{"compound": "Y6As2Sb3Bi", "space_group": "C2/m", "method": "OFR2", "mean density of states in a window of roughly ±0.4 eV centred on EF [states/eV per atom]": 0.132}
{"compound": "CoRa2O3", "space_group": "Immm", "method": "r2SCAN+rVV10", "atomic volume [Å³ per atom]": 19}
{"compound": "C4H8Cl2GeO2", "space_group": "C2/c", "method": "r2SCAN+rVV10 shifted to the HSE06 gap", "589 nm index of refraction with vibration direction approximately normal to (100)": 1.73, "refractive index along the b axis at 589 nm": 1.80, "refractive index at 589 nm at 4° to the c axis": 1.81}
{"compound": "Ga2Sr4Ba", "space_group": "Cmmm", "method": "r²SCAN", "average QTAIM charge of Ga [e]": -1.63}
{"compound": "Zn2Sr3Ge2", "space_group": "C2/m", "method": "r²SCAN", "reflection dip wavelength λ_dip [nm]": 420, "reflectivity at the dip [%]": 40}
{"compound": "Fe2NiSi", "space_group": "F-43m", "method": "r²SCAN", "D_calc [g/cm^3]": 7.41, "signed distance to the hull of all other phases (positive above) [meV per atom]": 13, "cohesive energy [eV/atom]": 4.97, "density of states at the Fermi level [per eV per atom]": 0.43}
{"compound": "YbGeF7", "space_group": "P21", "method": "r²SCAN", "average Bader volume per Yb atom [Å^3]": 11.6, "average Bader volume per Ge atom [Å^3]": 5.4, "average Bader volume per F atom [Å^3]": 13.8}
{"compound": "Pb2SO4F2", "space_group": "C2/c", "system": "Cl(O) center, Wyck. 8f, x/a = 0.09, y/b = 0.36, z/c = 0.29", "method": "HSE", "transition level ε(+1/−1) measured from the VBM [eV]": 2.40, "transition level ε(+1/−1) measured down from the CBM [eV]": 2.66}
{"compound": "CsRbSrCaAs2", "space_group": "Pmm2", "method": "rev-vdW-DF2", "atomic volume [Å³ per atom]": 39}
{"compound": "InNiCoSb", "space_group": "P21", "system": "(100) slab, film thickness 14.6 Å", "method": "GGA-PBEsol", "mean density of states in a window of roughly ±0.2 eV centred on EF [states/eV per atom]": 0.686}
{"compound": "C6H4Br2S3", "space_group": "P21/c", "method": "r2SCAN+rVV10 shifted to the HSE06 gap", "long-wavelength limit of the optical refractive index n∞": 1.96, "high-frequency dielectric constant": 3.84, "n(589 nm)": 2.03, "birefringence Δn at long wavelengths": 0.195, "optical anisotropy Δn (589 nm)": 0.225, "Abbe's number": 19}
{"compound": "monoclinic HfO2", "space_group": "P21/c", "system": "S on O's site", "method": "HSE", "remark": "S_O(+8) may not be converged; shallow levels aren't counted", "q_max (most positive stable charge) [e]": 8}